r2SCAN+D3(BJ) run on tetragonal ScPd5Ag2 (I4/mmm) finished: unit-cell volume = 249.1 Å³, number of formula units Z = 2
HSE06 run on tetragonal Mn2FeRuNi2Ga2 (P-4m2) (remark: doubtful) finished: unit cell volume = 105.4 Å³, number of atoms in the cell = 8
PET-OMAD-S (machine-learned potential) run on SbGa2P2As (Imm2) finished: unit cell volume = 266.7 Å³, number of formula units Z = 2, volume per atom = 22.22 Å³
r2SCAN run on SrCaNb2O6 (Pmn21) finished: cell volume = 254.1 Å³, number of atoms in the cell = 20
r2SCAN run on rhombohedral Li2BeNb2O5 (R3m) finished: unit cell volume (hexagonal axes) = 272.1 Å³, number of atoms in the cell = 30, volume per atom = 9.070 Å³
PBEsol run on rhombohedral Be2Zn3S2Se3 (R3m) finished: unit cell volume (hexagonal axes) = 568.8 Å³, number of formula units Z = 3
r2SCAN-L run on orthorhombic Zn2CdHgS3Se (Amm2) finished: unit cell volume = 375.7 Å³, number of formula units Z = 2
r2SCAN run on rhombohedral CoInGa2(BO3)4 (R-3) finished: cell volume V (hexagonal axes) = 531.0 Å³, number of atoms in the cell = 60, volume per atom = 8.850 Å³